{"compound": "CuCrHfS4", "space_group": "Imma", "method": "DFT (r2SCAN)", "mean phonon frequency (Cu) [cm-1]": 129, "mean phonon frequency (Cr) [cm-1]": 218, "mean phonon frequency (Hf) [cm-1]": 105, "mean phonon frequency (S) [cm-1]": 273}
{"compound": "C14H18N4O3", "space_group": "P-1", "method": "r2SCAN + spin-orbit coupling", "valence spin splitting [meV]": 0.00, "valence spin splitting coefficient α [eV Å]": 0.00, "conduction spin splitting [meV]": 0.00, "conduction spin splitting coefficient α [eV Å]": 0.00}
{"compound": "monoclinic copper germanium sulfide", "space_group": "Cc, no. 9", "system": "T = 300 K", "method": "DFT (r2SCAN)", "lattice thermal conductivity within one 100 nm grain (a) [W/(m K)]": 2.7, "lattice thermal conductivity within one 100 nm grain (b) [W/(m K)]": 2.6, "lattice thermal conductivity within one 100 nm grain (c) [W/(m K)]": 2.8}
{"compound": "chalcopyrite MgGeSb₂", "system": "substitutional Mn on the Mg site (MnMg)", "method": "r2SCAN+rVV10 with HSE06 band edges", "unpaired electrons (charge 0)": 5}
{"compound": "Li2ZrF6", "space_group": "P-31m", "method": "DFT (r2SCAN)", "shear modulus [GPa]": 41.5, "Young's modulus [GPa]": 103, "Poisson ratio": 0.24, "density [g/cm³]": 3.69, "hydrostatic bulk modulus [GPa]": 65.5, "universal anisotropy index": 0.43}
{"compound": "Cs4CuGe2O7", "space_group": "P-1", "method": "r2SCAN+U", "field gradient Vzz (Cu) [×10²¹ V/m²]": -5.63, "field gradient's asymmetry (Cu)": 0.27, "quadrupole coupling size (Cu) [MHz]": 29.9, "highest NQR line (Cu) [MHz]": 15.1, "field gradient Vzz (Ge) [×10²¹ V/m²]": -10.3, "field gradient's asymmetry (Ge)": 0.60}
{"compound": "Hf₀.₈₃Lu₀.₁₇O₁.₉₁₅ glass", "method": "r2SCAN+rVV10", "remark": "a learned potential made the glass", "mean Born charge (Hf) [e]": 4.91, "mean Born charge (Lu) [e]": 3.83, "mean Born charge (O) [e]": -2.47}
{"compound": "NiLaGe₂Si", "space_group": "I4mm, no. 107", "method": "DFT (r2SCAN)", "shear modulus [GPa]": 58.4, "Young's modulus [GPa]": 148, "Poisson ratio": 0.26, "density [g/cm³]": 6.79, "hydrostatic bulk modulus [GPa]": 105, "universal anisotropy index": 0.10}
{"compound": "PtRuTi", "space_group": "Cm, no. 8", "method": "DFT (r2SCAN)", "electrons per atom (filled shells, Ti 3d)": 2.8, "band centre from the Fermi level (filled shells, Ti 3d) [eV]": -2.42, "electrons per atom (filled shells, Ru 4d)": 7.3, "band centre from the Fermi level (filled shells, Ru 4d) [eV]": -2.61, "electrons per atom (filled shells, Pt 5d)": 8.8, "band centre from the Fermi level (filled shells, Pt 5d) [eV]": -4.10}
{"compound": "CdZnTe2", "space_group": "Pmc21", "system": "+4.5% shear strain between [100] and [001]", "method": "PET-MAD-S 1.6 (machine-learned potential)", "energy relative to the unstrained cell [meV/atom]": 2.728, "shear stress [GPa]": 0.619}
{"compound": "Zn₄Pd₃MgSr₂", "space_group": "P4̄m2, no. 115", "method": "DFT (r2SCAN)", "resistivity times mean free path along worst axis [×10⁻¹⁶ Ω m²]": 17.9}
{"compound": "SnPd₄BaAs₂", "space_group": "P4/mmm, no. 123", "method": "DFT (r2SCAN)", "absorption of a small sphere in water (400 to 700 nm) [μm²/μm³]": 27, "absorption of a small sphere in water (700 to 1350 nm) [μm²/μm³]": 5.9}